Within r2SCAN, Au<sub>2</sub>TaAl (space group P4mm, No. 99) is found to have a nearest neighbours (Au–Al) of 2.68 Å, a nearest neighbours (Ta–Al) of 2.81 Å and a nearest neighbours (Au–Ta) of 2.86 Å.
Within r2SCAN, Nb4CTe5 (space group C2/m) is found to have a nearest neighbours (Nb–C) of 2.11 Å and a nearest neighbours (Nb–Te) of 2.77 Å.
Within r2SCAN, LaRu2IrB2 (space group Cmmm) is found to have a nearest neighbours (Ru–B) of 2.20 Å, a nearest neighbours (Ir–B) of 2.23 Å and a nearest neighbours (La–La) of 3.00 Å.
Within r2SCAN+rVV10, RbCeMgTe<sub>3</sub> (space group Cmcm, No. 63) is found to have a nearest neighbours (Mg–Te) of 2.76 Å, a nearest neighbours (Ce–Te) of 3.20 Å and a nearest neighbours (Rb–Te) of 3.67 Å.
Within r2SCAN, Zr<sub>2</sub>Rh<sub>12</sub>Si<sub>7</sub> (space group P-3, No. 147) is found to have a nearest neighbours (Rh–Si) of 2.33 Å and a nearest neighbours (Zr–Si) of 3.00 Å.
Within r2SCAN+rVV10, K<sub>5</sub>PaSe<sub>5</sub> (space group C2/m, No. 12) is found to have a nearest neighbours (Pa–Se) of 2.74 Å and a nearest neighbours (K–Se) of 3.10 Å.
Within r2SCAN+rVV10, TlSr2PuBr8 (space group P2/m) is found to have a nearest neighbours (Pu–Br) of 2.85 Å, a nearest neighbours (Sr–Br) of 2.98 Å and a nearest neighbours (Tl–Br) of 3.17 Å.
CsHBr2 (space group I4/mcm) was studied in r2SCAN+rVV10, where its nearest neighbours (H–Br) equals 1.70 Å and its nearest neighbours (Cs–Br) equals 3.68 Å.
TiZn<sub>16</sub> (space group Cmcm, No. 63) was studied in r2SCAN, where its nearest neighbours (Zn–Zn) equals 2.48 Å and its nearest neighbours (Ti–Zn) equals 2.71 Å.
Within r2SCAN, Ag<sub>9</sub>Zn<sub>2</sub>In (space group P4/mmm, No. 123) is found to have a nearest neighbours (Ag–Ag) of 2.84 Å, a nearest neighbours (Ag–Zn) of 2.84 Å and a nearest neighbours (Ag–In) of 2.90 Å.
CsLu2F7 (space group Cmmm) was studied in r2SCAN, where its nearest neighbours (Lu–F) equals 2.16 Å and its nearest neighbours (Cs–F) equals 3.04 Å.
Ba<sub>3</sub>AlSn<sub>2</sub> (space group Pnma, No. 62) was studied in r2SCAN, where its nearest neighbours (Al–Sn) equals 2.78 Å, its nearest neighbours (Ba–Al) equals 3.43 Å and its nearest neighbours (Ba–Sn) equals 3.54 Å.
Within r2SCAN+rVV10, Cs<sub>3</sub>Sb<sub>2</sub>Br<sub>6</sub>Cl<sub>3</sub> (space group P-3m1, No. 164) is found to have a nearest neighbours (Sb–Br) of 2.66 Å, a nearest neighbours (Sb–Cl) of 2.80 Å and a nearest neighbours (Cs–Cl) of 3.78 Å.
Within r2SCAN+rVV10, Nd2Br5 (space group P21/m) is found to have a nearest neighbours (Nd–Br) of 2.95 Å.
Tl<sub>2</sub>Cu<sub>2</sub>AuBr<sub>6</sub> (space group P-1, No. 2) was studied in r2SCAN+rVV10, where its nearest neighbours (Cu–Br) equals 2.33 Å, its nearest neighbours (Au–Br) equals 2.56 Å and its nearest neighbours (Tl–Au) equals 3.33 Å.
BaSc<sub>2</sub>Bi<sub>2</sub>O (space group P4/mmm, No. 123) was studied in r2SCAN+rVV10, where its nearest neighbours (Sc–O) equals 2.19 Å, its nearest neighbours (Sc–Bi) equals 3.04 Å and its nearest neighbours (Ba–Bi) equals 3.65 Å.
Within r2SCAN, ordered Ta<sub>0.75</sub>Nb<sub>0.25</sub>C (space group Cmmm, No. 65) is found to have a nearest neighbours (Ta–C) of 2.22 Å and a nearest neighbours (Nb–C) of 2.25 Å.
C<sub>20</sub>H<sub>20</sub>N<sub>2</sub>O<sub>6</sub> (space group P-1, No. 2) was studied in r2SCAN+rVV10, where its nearest neighbours (C–H) equals 1.08 Å, its nearest neighbours (H–O) equals 1.09 Å, its nearest neighbours (C–O) equals 1.22 Å, its nearest neighbours (C–N) equals 1.34 Å and its nearest neighbours (C–C) equals 1.39 Å.
Within r2SCAN+U, CuTiF6 (space group I4/mmm) is found to have a nearest neighbours (Ti–F) of 1.86 Å and a nearest neighbours (Cu–F) of 1.89 Å.
Within r2SCAN, Sr<sub>2</sub>Ni<sub>5</sub>Ge<sub>4</sub> (space group C2/m, No. 12) is found to have a nearest neighbours (Ni–Ge) of 2.28 Å, a nearest neighbours (Ni–Ni) of 2.42 Å and a nearest neighbours (Sr–Ge) of 3.19 Å.
Within r2SCAN+U, Sr<sub>4</sub>MnSn<sub>3</sub>O<sub>12</sub> (space group Im-3m, No. 229) is found to have a nearest neighbours (Mn–O) of 1.93 Å, a nearest neighbours (Sn–O) of 2.00 Å and a nearest neighbours (Sr–O) of 2.83 Å.
SrCaAl2 (space group Amm2) was studied in r2SCAN, where its nearest neighbours (Al–Al) equals 2.64 Å, its nearest neighbours (Ca–Al) equals 3.29 Å and its nearest neighbours (Sr–Al) equals 3.42 Å.
Within r2SCAN, NaYbP2S6 (space group P-1) is found to have a nearest neighbours (P–S) of 2.01 Å, a nearest neighbours (Yb–S) of 2.77 Å and a nearest neighbours (Na–S) of 2.87 Å.
Cs<sub>2</sub>CaH<sub>4</sub> (space group I4/mmm, No. 139) was studied in r2SCAN, where its nearest neighbours (Ca–H) equals 2.30 Å and its nearest neighbours (Cs–H) equals 3.17 Å.
Ba<sub>3</sub>Ti<sub>2</sub>TaO<sub>9</sub> (space group P-3m1, No. 164) was studied in r2SCAN+U, where its nearest neighbours (Ti–O) equals 1.98 Å, its nearest neighbours (Ta–O) equals 2.01 Å and its nearest neighbours (Ba–O) equals 2.84 Å.
Within r2SCAN, La<sub>5</sub>Au<sub>2</sub>Zn (space group I4/mcm, No. 140) is found to have a nearest neighbours (Au–Au) of 3.16 Å, a nearest neighbours (La–Au) of 3.16 Å and a nearest neighbours (La–Zn) of 3.25 Å.
Within r2SCAN, Mn<sub>5</sub>Ru<sub>3</sub> (space group Pmmm, No. 47) is found to have a nearest neighbours (Mn–Ru) of 2.59 Å and a nearest neighbours (Mn–Mn) of 2.61 Å.
Within r2SCAN+rVV10, CsCl<sub>2</sub> (space group I4/mmm, No. 139) is found to have a nearest neighbours (Cl–Cl) of 2.19 Å and a nearest neighbours (Cs–Cl) of 3.41 Å.
C20H14CdO10 (space group P-1) was studied in r2SCAN+rVV10, where its nearest neighbours (H–O) equals 0.99 Å, its nearest neighbours (H–C) equals 1.08 Å, its nearest neighbours (C–O) equals 1.23 Å, its nearest neighbours (C–C) equals 1.36 Å and its nearest neighbours (Cd–O) equals 2.21 Å.
Cs<sub>4</sub>SrI<sub>6</sub> (space group R-3c, No. 167) was studied in r2SCAN+rVV10, where its nearest neighbours (Sr–I) equals 3.27 Å and its nearest neighbours (Cs–I) equals 3.78 Å.
NaCa<sub>3</sub>RuO<sub>6</sub> (space group R-3c, No. 167) was studied in r2SCAN, where its nearest neighbours (Ru–O) equals 1.96 Å, its nearest neighbours (Na–O) equals 2.32 Å and its nearest neighbours (Ca–O) equals 2.38 Å.
NaMn<sub>2</sub>VF<sub>8</sub> (space group Cmmm, No. 65) was studied in r2SCAN+U, where its nearest neighbours (V–F) equals 1.92 Å, its nearest neighbours (Mn–F) equals 2.08 Å and its nearest neighbours (Na–F) equals 2.16 Å.